Formula  Space group  Theory  Computed Eg,dir^TASK − Eg,fund^TASK [eV]
rhombohedral Mg1 O6 Si2 Zn1  #146  TASK  0.04